r²SCAN predicts that SrSi6N8 (space group Imm2) has a Fröhlich-model mass m* of valence-band holes of 1.8 m_e and a m_e* (Fröhlich model) of 1.9 m_e.

r²SCAN gives Mg3MoO6 (space group R3) a Fröhlich-model mass m* of valence-band holes of 2.8 m_e and a m_e* (Fröhlich model) of 2.8 m_e.

r²SCAN gives Cu2HgSiS4 (space group I-42m) a Fröhlich-model mass m* of valence-band holes of 0.93 m_e and a m_e* (Fröhlich model) of 0.18 m_e.

r²SCAN gives stannite Cu2HgGeS4 a Fröhlich-model mass m* of valence-band holes of 0.56 m_e and a m_e* (Fröhlich model) of 0.083 m_e.